cubic GeSe; DFT (LDA); unit cell volume: 168.1 Å³; number of atoms in the cell: 8; volume per atom: 21.02 Å³